r2SCAN+rVV10, from the Fermi surface predicts that the sodium calcium niobium oxide Na<sub>3</sub>CaNb<sub>4</sub>O<sub>12</sub> [No. 6] has a mean plasma frequency of 2.78 eV.
DFT-HSE06 gives a (101) slab of Mg-Zr-Co compound MgZr<sub>3</sub>Co<sub>2</sub> [No. 123] (t<sub>film</sub> = 8.8 Å) a calculated band gap of 0.0 eV.